Within r²SCAN with independent particles and HSE06's gap, at long wavelengths, Zn$_2$TaN$_3$ (space group Cmc2$_1$) (gap: HSE06, wavelength: 589, thickness: 500) is found to have a zero-frequency IPA refractive index n(0) of 2.43 and a Δn(ω→0) in the IPA of 0.072.